TaRhGa in P6<sub>3</sub>/mmc, No. 194 | r2SCAN meta-GGA | N_5d(E<sub>F</sub>) of Ta in states/(eV·Ta atom): 0.73 | N_4d(E<sub>F</sub>) of Rh in states/(eV·Rh atom): 0.44 | N_4s(E<sub>F</sub>) of Ga in states/(eV·Ga atom): 0.065 | N_4p(E<sub>F</sub>) of Ga in states/(eV·Ga atom): 0.34
Sc6CN2 in C2/m | r2SCAN meta-GGA | bulk modulus: 100 GPa
Sc<sub>4</sub>Fe<sub>2</sub>In<sub>5</sub> in P2/m, No. 10 | r2SCAN meta-GGA | mean Sc Bader volume: 12.3 Å³ | mean Fe Bader volume: 19.7 Å³ | mean In Bader volume: 28.1 Å³
SrSiF in R-3m, at 600 K | r2SCAN meta-GGA | grain-interior phonon thermal conductivity parallel to a at 100 nm grain size: 3.3 W m⁻¹ K⁻¹ | κ<sub>L</sub> ∥ b (within one 100 nm grain): 3.3 W m⁻¹ K⁻¹ | c-axis κ<sub>ph</sub> within one 100 nm crystallite: 1.6 W m⁻¹ K⁻¹
LaMnIn<sub>5</sub> in P4/mmm, No. 123 | r2SCAN meta-GGA | elastic tensor component C<sub>11</sub>: 95.5 GPa | elastic tensor component C<sub>12</sub>: 20.6 GPa | elastic tensor component C<sub>13</sub>: 40.8 GPa | elastic tensor component C<sub>33</sub>: 96.9 GPa | elastic tensor component C<sub>44</sub>: 32.7 GPa | elastic tensor component C<sub>66</sub>: 29.6 GPa
Ca<sub>3</sub>Cu<sub>2</sub>O<sub>4</sub>Br<sub>2</sub> in I4/mmm, No. 139 | r²SCAN+rVV10 shifted to the HSE06 gap | n(0): 2.13 | clamped-ion dielectric permittivity ε(∞): 4.56 | refractive index n (λ = 589 nm): 2.27 | long-wavelength birefringence: 0.363 | birefringence at a wavelength of 589 nm: 0.505 | Abbe value: 9.3
RbAg2Br4 in P42/mmc | r²SCAN+rVV10 | interband contribution to ε<sub>2</sub> at 0.5 eV: 0.06 | interband contribution to ε<sub>2</sub> at 0.75 eV: 0.00 | interband contribution to ε<sub>2</sub> at 1 eV: 0.00 | interband contribution to ε<sub>2</sub> at 1.25 eV: 0.01 | interband contribution to ε<sub>2</sub> at 1.5 eV: 0.06 | interband contribution to ε<sub>2</sub> at 2 eV: 2.6
K<sub>2</sub>MnNp<sub>2</sub>Se<sub>6</sub> in C2/m, No. 12 | r²SCAN+rVV10 | mean Bader charge on potassium atoms: 0.81 e | mean Bader charge on manganese atoms: 1.20 e | mean Bader charge on neptunium atoms: 1.92 e | mean Bader charge on selenium atoms: -1.11 e
KCo<sub>5</sub>Se<sub>8</sub> in C2/m, No. 12 | r²SCAN shifted to the HSE06 gap | theoretical E<sub>onset</sub> − E<sub>g</sub>: 0.41 eV | E<sub>onset</sub> (direct absorption, α = 10/μm): 0.98 eV | α<sub>direct</sub> at λ = 589 nm: 55 per μm | limiting efficiency of a 0.5-micrometre-thick solar cell based on the direct absorption spectrum: 12.9 %
Ba<sub>3</sub>RhCu in P2<sub>1</sub>/m, No. 11 | r2SCAN meta-GGA | elastic tensor component C<sub>11</sub>: 37.5 GPa | elastic tensor component C<sub>12</sub>: 8.4 GPa | elastic tensor component C<sub>13</sub>: 6.3 GPa | elastic tensor component C<sub>22</sub>: 44.5 GPa | elastic tensor component C<sub>23</sub>: 12.5 GPa | elastic tensor component C<sub>33</sub>: 22.7 GPa
(10-11) Sr<sub>2</sub>SnO<sub>4</sub> surface in P-62m, No. 189 | r2SCAN meta-GGA | surface energy σ: 1.2 J/m2
Hf<sub>4</sub>Se<sub>5</sub>Te<sub>3</sub> in Pm, No. 6, neutral interstitial Te, 24-site supercell | N12-SX | theoretical max. energy gap near E<sub>F</sub>: 0.585 eV | theoretical gap between the highest occupied and lowest unoccupied levels: 0.585 eV
LiCaI<sub>3</sub> in P2<sub>1</sub>/m, No. 11 | r²SCAN+rVV10 | distance to the convex hull: 17 meV per atom | cohesive energy per atom: 3.28 eV atom⁻¹ | crystal density: 3.84 g/cc | formation energy per atom including spin-orbit coupling: -1.620 eV atom⁻¹
C34H31NO2 in P1 | r²SCAN+rVV10 | number of electrons in occupied 2p states per C atom: 2.9 | centre of gravity of the occupied C 2p states with respect to the top of the valence band: -4.21 eV | number of electrons in occupied 1s states per H atom: 0.7 | centre of gravity of the occupied H 1s states with respect to the top of the valence band: -5.22 eV | number of electrons in occupied 2p states per O atom: 4.8 | centre of gravity of the occupied O 2p states with respect to the top of the valence band: -3.43 eV
Fe2RuSi in Pmmm | r2SCAN meta-GGA | (ρλ)_max (worst transport axis): 92.7 ×10⁻¹⁶ Ω m²
Ge4TeSe3 in Pmn21, Ge on Se's site | r²SCAN+rVV10, against HSE06's band edges | acceptor level above the VBM: 0.22 eV | depth of the defect's deepest level from the nearer band edge: 0.22 eV
Ac<sub>2</sub>AuO<sub>2</sub> in I4/mmm, No. 139 | r2SCAN meta-GGA | unscreened Drude ħω_p: 3.27 eV | minimum Drude plasma frequency over polarization directions: 1.27 eV | lowest plasmon frequency: 1.75 eV | transparency window width above the plasmon energy: 0.73 eV | solar absorptance of an opaque sample: 66 % | luminous transmittance of a 10 nm thick film: 93 %
Ba<sub>3</sub>Ta<sub>4</sub>O<sub>12</sub> in I4/mmm, No. 139 | r2SCAN meta-GGA | E<sub>form</sub>: -3.2 eV atom⁻¹
Ca<sub>2</sub>MnGaSe<sub>5</sub> in Cmc2<sub>1</sub>, No. 36 | r2SCAN meta-GGA | minimum gallium–selenium bond distance d<sub>min</sub>: 2.36 Å | minimum manganese–selenium bond distance d<sub>min</sub>: 2.59 Å | minimum calcium–selenium bond distance d<sub>min</sub>: 2.86 Å
BaCdGeSe<sub>4</sub> in Ama2, No. 40 | r²SCAN+rVV10 shifted to the HSE06 gap | refractive index n along [100] at λ = 589 nm: 2.48 | refractive index for 589 nm light polarised parallel to the b-axis: 2.54 | refractive index for 589 nm light polarised parallel to the c-axis: 2.67
rhombohedral BaTiO<sub>3</sub>(11-20) covered by cubic GaP(110) | r²SCAN+rVV10 with HSE06 band edges | VBO (GaP relative to BaTiO<sub>3</sub>): 3.34 eV | CBO (GaP relative to BaTiO<sub>3</sub>): 1.88 eV
Ta<sub>2</sub>SiTe<sub>4</sub> in P2<sub>1</sub>/c, No. 14 | r²SCAN+rVV10 | effective electron mass at 4° to the a direction: 0.28 m0 | b-axis electron effective mass: 0.32 m0 | m<sub>e</sub>* at 4° from the ab-plane normal: 2.0 m0
KSn<sub>5</sub>Br<sub>11</sub> in C2/m, No. 12 | r²SCAN+rVV10 | E<sub>form</sub>: -0.9 eV atom⁻¹
amorphous (Al<sub>2</sub>O<sub>3</sub>)<sub>0.316</sub>(GeO<sub>2</sub>)<sub>0.526</sub>(ZrO<sub>2</sub>)<sub>0.158</sub> | r²SCAN with HSE06's shift (remark: a learned potential made the glass) | theoretical Tauc gap: 4.896 eV | n(633 nm): 1.806